Calculated properties

Task: estimate the r²SCAN+rVV10 shifted to the HSE06 gap result for Tl3ZrSb3S8 (R-3m, rhombohedral).
Answer: theoretical energy difference ΔE (absorption onset minus band gap) 0.57 eV, direct absorption onset at α = 10 μm⁻¹ 1.93 eV, coefficient of direct absorption for 589 nm light 24 per μm and ideal solar cell efficiency for a 0.5 μm thick absorber with direct absorption only 17.9 %

Q: What does r²SCAN give for SmGdV2O8 (I-4m2, tetragonal)?
A: The Gd local moment (Sm 4f moments not included) is 6.88 μB.

Task: estimate the r²SCAN result for Rb3TlBe2F8 (P-3m1, trigonal).
Answer: enthalpy of formation -3.10 eV atom⁻¹

Q: What does r²SCAN+rVV10 give for CoSi2(111) (Fm-3m) grown on Ni2In3(0001) (P-3m1)?
A: The interface separation energy is 2.05 J m-2, the closest atomic contact across the interface is 2.45 Å and the Φ(CoSi2) − Φ(Ni2In3) is 0.85 eV.

Q: What does r²SCAN+rVV10 give for CaMgP2Se6 (R3, rhombohedral)?
A: The enthalpy of formation is -0.87 eV atom⁻¹.

Task: estimate the r²SCAN result for Ca3Ni4Ge2 (C2/m, monoclinic).
Answer: bare intraband plasma frequency ħω_p 3.79 eV, lowest bare plasma energy over all polarisations 1.48 eV, lowest plasmon frequency 12.79 eV, localized surface plasmon resonance quality factor −ε1/ε2 at 633 nm 0.15, solar absorptance αs (opaque) 43 % and T_vis of a 10 nm film 36 %

Task: estimate the r²SCAN and r²SCAN+rVV10 result for caesium bismuthide (Fm-3m, cubic).
Answer: ion-clamped dielectric constant 7.15, ionic dielectric constant ε_ion 9.09, optical refractive index 2.67, optical birefringence 0.000, electronic zero-frequency reflectivity R(0) 0.208 and electronic part of the polarisability (αel) 31.4 Å³ per formula unit

Task: estimate the r²SCAN+U result for iron(II) pyrophosphate (P-1, triclinic).
Answer: energy above the convex hull 0.0 meV/atom and crystallographic density Dx 3.85 g/cm^3

Q: What does HSE06 + spin-orbit coupling give for mobile holes (h⁺) in NaGe2N3 (Cmc21, orthorhombic)?
A: The Seebeck coefficient at 600 K and a carrier concentration of 1e+18 cm⁻³ is 813 μV/K, the Seebeck coefficient at 600 K and a carrier concentration of 1e+19 cm⁻³ is 614 μV/K, the Seebeck coefficient at 600 K and a carrier concentration of 1e+20 cm⁻³ is 416 μV/K and the Seebeck coefficient at 600 K and a carrier concentration of 1e+21 cm⁻³ is 221 μV/K.

Q: What does GGA-PBEsol give for PbMn2F6 (P-31m, trigonal) (on the lattice of PbCo2F6) (remark: doubtful)?
A: The harmonic average of the effective mass of holes over crystal directions is 2.780 mₑ.

Q: What does r²SCAN give for HfPd5P (P4/mmm)?
A: The spectral reflectance R(λ) at 450 nm is 50 %, the spectral reflectance R(λ) at 550 nm is 59 %, the spectral reflectance R(λ) at 633 nm is 56 % and the spectral reflectance R(λ) at 650 nm is 56 %.

Task: estimate the r²SCAN+rVV10 result for Ti4NbTe8 (C2/m, monoclinic).
Answer: cell volume per atom 26.1 Å³/atom

Task: estimate the r²SCAN result for ScCu2Al (Fm-3m, cubic).
Answer: shear modulus μ 57.0 GPa, Young's modulus (Y) 147 GPa, Poisson ratio (ν) 0.29, crystallographic density Dx 5.66 g/cm^3, bulk modulus (K) 119 GPa and AU 0.66

Q: What does HISS give for Ge_Si (site 1 of 6) in PtSi3As2 (P1, triclinic) (1 in 18) (remark: doubtful: the cell isn't fully relaxed)?
A: The theoretical largest eigenvalue gap in the neighborhood of the Fermi level is 1.078 eV and the theoretical highest occupied to lowest unoccupied eigenvalue gap is 1.078 eV.

Q: What does r²SCAN give for LuTi2Ga4 (I4/mmm, tetragonal)?
A: The largest sphere-integrated spin magnetisation is 0.71 μB.

Task: estimate the r²SCAN+rVV10 with HSE06 band edges result for Tb_Pr in Cs3Pr2PmS6 (C2/m, monoclinic) (in the growth that favours it most).
Answer: formation energy at the VBM for charge state +2 -0.23 eV, formation energy at the VBM for charge state +1 -0.12 eV and formation energy at the VBM for charge state 0 0.07 eV

Task: estimate the r²SCAN result for TiGaAl2 (P4/mmm, tetragonal).
Answer: electric field gradient Vzz at Ti -1.24 ×10²¹ V/m², asymmetry parameter η of the Ti EFG tensor 0.00, absolute value of eQV_zz/h at the titanium nucleus 7.41 MHz, highest nuclear quadrupole resonance frequency of titanium 1.59 MHz, electric field gradient Vzz at Ga 4.91 ×10²¹ V/m² and asymmetry parameter η of the Ga EFG tensor 0.00

Task: estimate the LDA result for Hf_Pt^0 (site 2 of 2) in HfTiPt2Se8 (C2, monoclinic) (36-atom cell).
Answer: theoretical largest eigenvalue gap in the neighborhood of the Fermi level 0.440 eV and theoretical highest occupied to lowest unoccupied eigenvalue gap 0.440 eV

Task: estimate the r²SCAN result for ScRhIn4Ga (P4/mmm, tetragonal).
Answer: free-carrier plasma frequency 4.91 eV, root-mean-square Fermi velocity 7.49 ×10⁵ m/s, electrical resistivity times electron MFP 16.1 ×10⁻¹⁶ Ω m², minimum plasma frequency 4.12 eV, maximum plasma frequency 5.26 eV and best-axis ρλ 14.3 ×10⁻¹⁶ Ω m²

Task: estimate the r²SCAN + spin-orbit coupling result for Si2Te2I (P-1, triclinic).
Answer: r2SCAN band gap with spin-orbit coupling 1.46 eV

Task: estimate the r²SCAN result for Zn2Ge3O8 (C2/m, monoclinic).
Answer: frequency of the strongest IR mode 433 cm⁻¹, IR intensity of the most intense mode 2562 km/mol, total infrared intensity 8284 km/mol and frequency of the highest polar LO mode 761 cm⁻¹

Q: What does r²SCAN give for Th2Al (I4/mcm)?
A: The real permittivity ε′ at 633 nm is -18 and the imaginary relative permittivity (2nk) at 633 nm is 29.

Task: estimate the r²SCAN+rVV10 result for MgCd2S3 (Cmc21, orthorhombic).
Answer: lattice contribution to the thermal conductivity along a at 300 K (Boltzmann transport, r2SCAN functional) 5.42 W m⁻¹ K⁻¹, lattice thermal conductivity along the b axis at 300 K (BTE, r2SCAN) 6.03 W m⁻¹ K⁻¹, κph ∥ c (300 K, BTE, r2SCAN) 6.94 W m⁻¹ K⁻¹, MFP below which phonons contribute 50% of κ_lat at 300 K (r²SCAN, BTE) 146.2 nm, average LTC at 300 K excluding isotope scattering, from r2SCAN Boltzmann transport calculations 6.27 W m⁻¹ K⁻¹ and fractional four-phonon contribution to the inverse lifetime of heat-carrying phonons at 300 K from Boltzmann transport theory at the r2SCAN level 19.6 %

Task: estimate the r²SCAN result for wurtzite silicon carbide (at 600 K).
Answer: a-axis lattice thermal conductivity 180 W m⁻¹ K⁻¹, κ_lat (b axis) 180 W m⁻¹ K⁻¹ and LTC along the c-axis 150 W m⁻¹ K⁻¹

Q: What does r²SCAN give for Cs3KCu2F9 (P-3m1, trigonal)?
A: The energy above the convex hull is 43 meV/atom, the crystal binding energy relative to isolated atoms is 3.71 eV atom⁻¹ and the crystallographic density Dx is 4.90 g/cm^3.

Q: What does HSE give for L12 ZrPt3(111) (6.9 Å film)?
A: The theoretical energy band gap is 0.00 eV.

Task: estimate the r²SCAN result for Y2Pd3ZnGe4 (P-4m2).
Answer: Fermi-level DOS projected onto Y 4d orbitals (per eV per Y atom) 0.39, Fermi-level DOS projected onto Pd 4d orbitals (per eV per Pd atom) 0.18, Fermi-level DOS projected onto Zn 3d orbitals (per eV per Zn atom) 0.012, Fermi-level DOS projected onto Ge 4s orbitals (per eV per Ge atom) 0.028 and Fermi-level DOS projected onto Ge 4p orbitals (per eV per Ge atom) 0.30

Task: estimate the MGGAC result for Mo2Ni7 (C2/m).
Answer: mean density of states in a window of roughly ±0.2 eV centred on EF 0.874 states/eV per atom

Task: estimate the r²SCAN+D3(BJ) result for C6H16Al2Cl4N2 (P-1, triclinic) (at 0.5 GPa).
Answer: me* 0.94 mₑ

Task: estimate the HSE result for Li2Zn2PSb (R3m, rhombohedral).
Answer: theoretical minimum direct band gap 0.766 eV and harmonic average of the effective mass of holes over crystal directions 0.172 mₑ

Q: What does r²SCAN give for Ca5ZnIn4 (P4/mmm, tetragonal)?
A: The distance between the nearest calcium and zinc atoms is 3.21 Å and the distance between the nearest calcium and indium atoms is 3.31 Å.

Task: estimate the vdW-DF3-opt2 result for double perovskite Ba2CdWO6 (Fm-3m).
Answer: B0 131 GPa